Calculated properties

When the nickel boride NiB (space group Cmcm, orthorhombic) is calculated with DFT-r2SCAN, the cell volume is 63.19 Å³, the number of formula units Z is 4 and the volume per atom is 7.899 Å³.

When GeMoN₂F₄ (space group Amm2, orthorhombic) is calculated with PBE+D3(BJ), the cell volume V (16 atoms) is 239.8 Å³.

We ran DFT (LDA) on Mo₃NbC₃Si (space group Immm, orthorhombic) and found that its volume of the unit cell (16 atoms) is 185.0 Å³.

When Zr₂Nb₃Co₄CuSn₅ (space group I4̄m2, tetragonal) is calculated with DFT-r2SCAN, the cell volume V is 544.2 Å³, the number of atoms in the cell is 30 and the volume per atom is 18.14 Å³.

When SnGeSi (space group Cm) is calculated with PET-MAD-S 1.6 (machine-learned potential), the unit cell volume (Z = 4) is 306.5 Å³.

We ran DFT-r2SCAN on the zirconium nickel carbide Zr₃NiC (space group Cmcm, orthorhombic) and found that its unit cell volume is 335.0 Å³ and its number of formula units Z is 4.

We ran r²SCAN+rVV10 on the potassium copper arsenide KCu₂As₂ (space group I4/mmm, tetragonal) and found that its conventional cell volume is 183.9 Å³ and its number of atoms in the cell is 10.

When intermetallic CaMn₂Bi₂ (space group P2₁/m, monoclinic) is calculated with DFT-r2SCAN, the unit cell volume is 264.9 Å³, the number of formula units Z is 2 and the volume per atom is 26.49 Å³.